Calculated properties

compound; space group; functional; total spin moment per formula unit [μB]
PtUO4; P2_1/c, monoclinic; r2SCAN; 0.00